radium yttrium platinum oxide (Ra₂YPtO₆) in #225 by r2SCAN -> magnetization 0.077 T, P(EF) -99 %
silver cobalt fluoride (Ag₄Co₂F₉) in #15 by r²SCAN+U -> magnetization 0.38 T, P(EF) -100 %
NbP₂S₆ in #1 by r²SCAN+rVV10 -> magnetization 0.058 T
vanadium aluminum antimonide (V₆AlSb) in #38 by r2SCAN -> magnetization 0.088 T, P(EF) 8 %
CoPt₇ intermetallic in #225 by r2SCAN -> magnetization 0.46 T, P(EF) -16 %
Ni5Rh6Pt in Cmmm by r2SCAN -> magnetization 0.76 T, P(EF) -32 %
strontium calcium cobalt fluoride (SrCaCoF₆) in #163 by r²SCAN+U -> magnetization 0.25 T
SrCoPH in #129 by r2SCAN -> magnetization 0.098 T, P(EF) 35 %
HfZr5Pd6 in C2/m by r2SCAN -> magnetization 0.024 T, P(EF) 11 %
CeEuCuTeSe₂ in #63 by r²SCAN+rVV10 -> magnetization 0.56 T
calcium plutonium telluride (CaPu₂Te₄) in #122 by r²SCAN+rVV10 -> magnetization 0.55 T
CaCo₂Si₂N in #139 by r2SCAN -> magnetization 0.093 T, P(EF) -14 %
La5Ga2Si in I4/mcm by r2SCAN -> magnetization 0.020 T, P(EF) -11 %
thallium strontium neptunium fluoride (Tl₂SrNpF₈) in #47 by r2SCAN -> magnetization 0.16 T
nickel rhodium sulfide (Ni₃RhS₆) in #146 by r2SCAN -> magnetization 0.23 T, P(EF) 72 %
lanthanum silver manganese oxide (La₃AgMn₄O₁₂) in #3 by r²SCAN+U -> magnetization 0.71 T, P(EF) 100 %